When the strontium iron germanide SrFeGe in P4/nmm is calculated with r2SCAN, the elastic tensor component C11 is 114 GPa, the elastic tensor component C12 is 17.3 GPa, the elastic tensor component C13 is 34.5 GPa, the elastic tensor component C33 is 55.1 GPa, the elastic tensor component C44 is 32.5 GPa and the elastic tensor component C66 is 48.2 GPa.
We ran r2SCAN on the lanthanum zinc germanide La3Zn2Ge4 in C2/m and found that its elastic tensor component C11 is 122 GPa, its elastic tensor component C12 is 56.8 GPa, its elastic tensor component C13 is 29.7 GPa, its elastic tensor component C22 is 139 GPa, its elastic tensor component C23 is 45.1 GPa and its elastic tensor component C33 is 134 GPa.